MgRh₂O₄(110) (Fd3̄m) deposited on AlSb(110) (F4̄3m) / r2SCAN+rVV10 / ideal work of separation: 2.80 J/m2 / closest atomic contact across the interface: 1.80 Å / interfacial dipole energy: -0.727 eV
Fe₂RbTe₃ (No. 63) / r2SCAN+rVV10 (remark: without LO-TO splitting) / highest-frequency Γ mode without LO–TO splitting: 256 1/cm
interface of AlAs with AlAs₀.₈₁₂₅P₀.₁₈₇₅, pseudomorphic on AlAs₀.₈₁₂₅P₀.₁₈₇₅(110) / HSE06+SOC / conduction band lineup (second layer measured from the first layer): -0.0445 eV / valence band lineup (first layer measured from the second layer): 0.117 eV / calculated band gap E_g of the first layer: 1.92 eV / calculated band gap E_g of the second layer: 2.00 eV
P₄ON₆ (No. 58) / HSE06 / electronic contribution to the dielectric constant: 3.29 / refraction index: 1.81 / birefringence Δn: 0.126 / reflectivity below the band gap: 0.084 / electronic part of the polarisability (α_el): 14.8 Å³ per formula unit
Sc₂Se₂S (No. 12) / HSE06+SOC / σ/τ (undoped, 900 K): 0.0013 ×10¹⁸ per Ω m s
WSi2N4 on SnSb2Te4 / r2SCAN+rVV10 with HSE06 band edges (remark: this method failed a lab check: barrier for holes) / valence band lineup (bottom layer measured from the top layer): 0.749 eV
Sc5MgZn6 (Immm) / r²SCAN / average atomic basin volume of scandium from Bader analysis: 12.3 Å^3 / average atomic basin volume of magnesium from Bader analysis: 6.4 Å^3 / average atomic basin volume of zinc from Bader analysis: 25.1 Å^3
ZnGeAs₂(110) (I4̄2d)/CdSiAs₂(110) (I4̄2d) heterojunction / r2SCAN+rVV10 (remark: not checked against measurements) / valence band lineup (film measured from the substrate): 0.34 eV / conduction band lineup (film measured from the substrate): -0.18 eV
HfO₂(100) (P4₂/nmc) deposited on SnO(001) (P4/nmm) / r2SCAN+rVV10 / ideal work of separation: 0.466 J/m2 / closest atomic contact across the interface: 3.19 Å / interfacial dipole energy: 0.0978 eV
NaVTe2 (C2/m) / r2SCAN+rVV10 / net magnetization: 0.5 μB per atom
PSe (No. 14) / r2SCAN+rVV10 (remark: without LO-TO splitting) / highest-frequency Γ mode without LO–TO splitting: 447 1/cm
GaMn₂B₂ (No. 65) / r²SCAN / maximum sphere-projected spin moment: 2.81 μB
TaTlS₃ (No. 62), interstitial H (Hᵢ) / r2SCAN with HSE06 band edges / transition level ε(+/0) measured down from the CBM: 0.00 eV
Cu₃RuZr₄ (No. 123) / r²SCAN / unscreened Drude plasma energy: 3.93 eV / lowest principal unscreened plasma frequency: 3.87 eV / ħω of the lowest plasmon: 13.49 eV / plasmonic figure of merit −ε′/ε″ at 633 nm: 0.41 / fraction of incident sunlight absorbed by an opaque specimen: 40 % / T_lum (film thickness 10 nm): 32 %
Al₂LaGe₂ (No. 139) / r²SCAN / avg. Bader charge (La): 1.41 e / avg. Bader charge (Al): 1.55 e / avg. Bader charge (Ge): -2.26 e
Sr2Au4GeSi3 (P-4m2) / r²SCAN / ε″ (interband, 3 eV): 9.1 / ε″ (interband, 5 eV): 6.3